Formula & Symmetry & Method & Result \\
\hline
AuSnSb$_2$ & Cmmm & DFT-LDA & unit cell volume (Z = 2) 197.8 Å³ \\
BaBiO3 & Pm-3m & DFT (r2SCAN) & unit cell volume (5 atoms) 83.72 Å³ \\
WAlO$_4$ & Cmmm & hybrid DFT (HSE06) & unit cell volume (Z = 2) 118.1 Å³ \\
W3MoO12 & P4mm & SevenNet-0 (machine-learned potential) & unit cell volume 231.9 Å³; number of atoms in the cell 16 \\
Sr$_4$Sb$_4$BiP$_3$ & I4mm & MACE-MPA-0 (machine-learned potential) & unit cell volume 754.3 Å³; number of atoms in the cell 24 \\
NiAl$_2$ & P$\bar{3}$m1 & DFT-LDA & unit cell volume (Z = 1) 38.78 Å³; volume per atom 12.93 Å³ \\
BiInSeS2 & Pnma & DFT (r2SCAN) & unit cell volume 511.8 Å³; number of atoms in the cell 20 \\
LiCu & P4/mmm & DFT (PBE) & unit cell volume (Z = 1) 26.18 Å³ \\